Simulation summary

crystal	space group	case	functional	result
Ca4SiN4	P21/c	P on Si's site	r²SCAN with HSE06 band edges	(0/+) charge transition level above the VBM 2.43 eV; (0/+) charge transition level below the CBM 0.03 eV
ordered AlAs₀.₂₅P₀.₇₅	#25	-	MACE-MPA-0 (machine-learned potential)	VRH shear modulus G 42.84 GPa; polycrystalline Young's modulus (Hill) 111.6 GPa; Poisson's ratio (Hill) 0.303; empirical-model Hv 6.469 GPa; isotropic aggregate V_P 7.502 km/s; polycrystalline transverse sound velocity 3.991 km/s
MgPH	#11	-	HSE	N_v*K* for holes (HSE06) 3.3; m_h* in the lightest direction (HSE06) 0.47 m₀; minimum vertical separation between the two highest valence bands near the VBM (HSE06) 0.00 eV; assured valence-band Fermi surface complexity factor N_v*K* from HSE06 3.3; assured valence-band density of states effective mass at the HSE06 level 1.87 m₀
Cu₆Zn₃Sn₃Se₄S₈	#8	N_S, Wyckoff 2a (0.03, 0, 0.08), at the chemical potential limit that most favors the defect	r²SCAN with HSE06 band edges	defect formation energy at mid-gap 2.67 eV
PbZrO₃	#8	n-type carriers	HSE06 with spin–orbit coupling	maximum power factor per unit relaxation time (PF/τ) for Seebeck magnitudes ≥ 100 μV/K at 600 K 7.4 ×10¹⁰ W/(m K² s); maximum power factor per unit relaxation time (PF/τ) for Seebeck magnitudes ≥ 100 μV/K at 900 K 15 ×10¹⁰ W/(m K² s)
CH2ClHgN5	P21/c	-	r²SCAN+rVV10	shear modulus of elasticity 14.2 GPa; Young's modulus of elasticity 38.1 GPa; Poisson's ratio ν 0.34; mass density 4.44 g/cm3; bulk modulus of elasticity 31.4 GPa; universal anisotropy index A^U 4.1
film of SnS(100) on V₂MoO₈(010)	-	-	r²SCAN+rVV10	work of interfacial separation 0.76 J m⁻²; shortest interatomic distance across the interface 2.09 Å
C₁₅H₁₀O₂	#2	-	r²SCAN	r2SCAN band gap before spin-orbit correction 2.16 eV
YZr₂Ir₂In₃	#38	-	r²SCAN	Y 4d partial density of states at the Fermi level per eV per Y atom 0.55; Zr 4d partial density of states at the Fermi level per eV per Zr atom 0.67; Ir 5d partial density of states at the Fermi level per eV per Ir atom 0.42; In 5s partial density of states at the Fermi level per eV per In atom 0.028; In 5p partial density of states at the Fermi level per eV per In atom 0.42
Ca₂CuRhO₆	#14	-	r²SCAN	mean Bader effective charge Q_B of Ca 1.61 e; mean Bader effective charge Q_B of Cu 1.39 e; mean Bader effective charge Q_B of Rh 1.82 e; mean Bader effective charge Q_B of O -1.07 e
GaPaSnO₆	#163	-	r²SCAN	E_above_hull 49 meV per atom; E_coh 5.93 eV atom⁻¹; mass density 7.70 g/cm3; SOC-corrected formation energy -2.661 eV atom⁻¹
Li3Hg5Bi	P-62m	-	GGA-PBEsol	volume per atom 21.1 A^3/atom
MgMn₃TiO₈	#8	-	r²SCAN+U shifted to the HSE06 gap	calculated blueshift of the absorption onset from the bandgap 0.12 eV; lowest photon energy with direct absorption coefficient α_dir ≥ 10 μm⁻¹ 4.16 eV; α_direct at λ = 589 nm 0.00 per μm; ideal solar cell efficiency for a 0.5 μm thick absorber with direct absorption only 8.1 %
Al₂NP	#160	-	r²SCAN	volume per atom 15.0 A^3/atom
K2CoPt2O6	C2/m	-	r²SCAN+U	mean Bader effective charge Q_B of K 0.86 e; mean Bader effective charge Q_B of Co 1.37 e; mean Bader effective charge Q_B of Pt 1.53 e; mean Bader effective charge Q_B of O -1.02 e
Zn₃SeS₂	#9	-	r²SCAN	κ_L along the highest-κ direction at 300 K (r2SCAN, BTE) 19.35 W m⁻¹ K⁻¹; κ_L(isotopically pure)/κ_L(natural) − 1 (r2SCAN, 300 K) 5.3 %